Compound  Symmetry  Method  Result
Mg2YWO6  R3  DFT (r2SCAN)  unit cell volume (hexagonal axes, 30 atoms) 341.5 Å³
Ag2CuAl  P2/m  DFT (PBEsol)  unit cell volume (4 atoms) 59.97 Å³
In4AsN3  P-43m  DFT (r2SCAN)  volume of the unit cell 147.1 Å³; number of formula units Z 1; volume per atom 18.38 Å³
Pd2AuH2  Imm2  DFT (r2SCAN)  unit cell volume (10 atoms) 109.8 Å³; volume per atom 10.98 Å³
MgCuO3  R-3  DFT (PBE)  unit cell volume (hexagonal axes, 30 atoms) 303.5 Å³
Pb4SnSe2Te3  R-3m  GFN1-xTB (tight binding)  cell volume V (hexagonal axes) 825.6 Å³; number of atoms in the cell 30; volume per atom 27.52 Å³
KHI2  I4/mcm  DFT (PBEsol)  volume of the unit cell (16 atoms) 537.6 Å³
WB4  P63/mmc  DFT (r2SCAN)  conventional cell volume (Z = 2) 82.60 Å³
KRbTeSe  P3m1  DFT (PBEsol)  unit-cell volume 157.7 Å³; number of formula units Z 1
NaZr7Al6C10Bi2  P-3m1  DFT (r2SCAN)  volume of the unit cell (26 atoms) 369.5 Å³
rock-salt PbTe  Fm-3m  DFT (PBEsol)  volume of the conventional unit cell 265.7 Å³; number of atoms in the cell 8; volume per atom 33.21 Å³
Ti2WNi  Fm-3m  MS-B86bl  unit cell volume 232.8 Å³; number of atoms in the cell 16; volume per atom 14.55 Å³